Computed values

Formula, Symmetry, Theory, Remark, Result
cubic UAgCu4, #216, PET-OMat-S (machine-learned potential), not the ground state, volume of the unit cell 365.2 Å³; number of formula units Z 4
tetragonal W5Ge2, #139, r2SCAN, -, unit cell volume (14 atoms) 216.6 Å³
monoclinic GePo7O16, #15, r2SCAN, -, cell volume (Z = 4) 1345 Å³
orthorhombic tantala, #65, PBE, -, cell volume (Z = 2) 197.8 Å³
orthorhombic Sc4Cu5Ag, #38, r2SCAN, -, volume of the conventional unit cell 326.6 Å³; number of formula units Z 2
orthorhombic BTO, #38, SG4, -, volume of the conventional unit cell 126.8 Å³; number of formula units Z 2; volume per atom 12.68 Å³
tetragonal NiW8, #139, SG4, -, volume of the conventional unit cell 275.0 Å³; number of atoms in the cell 18
trigonal LaCuCdP2, #156, r2SCAN, -, unit-cell volume 106.9 Å³; number of formula units Z 1
Sc2Ti2O7, Fd-3m, r2SCAN+rVV10, -, unit cell volume (88 atoms) 932.8 Å³; volume per atom 10.60 Å³
tetragonal Mg3S2Se, #119, PBEsol, -, volume of the conventional unit cell 284.1 Å³; number of formula units Z 2
rhombohedral Sr4SnSe5, #166, r2SCAN, -, unit cell volume (hexagonal axes) 909.8 Å³; number of atoms in the cell 30; volume per atom 30.33 Å³
trigonal YZrSbO6, #163, HSE06, -, unit cell volume 238.6 Å³; number of formula units Z 2
orthorhombic CrOF, #62, r2SCAN+U, -, conventional cell volume 133.4 Å³; number of formula units Z 4
C15 NbCo2, Fd-3m, PBEsol, -, volume of the unit cell 292.9 Å³; number of formula units Z 8
tetragonal Ti3RuAl2, #123, mBEEF, -, volume of the conventional unit cell 91.25 Å³; number of atoms in the cell 6
cubic AuGeSb, #198, HSE06, -, cell volume 264.3 Å³; number of atoms in the cell 12; volume per atom 22.03 Å³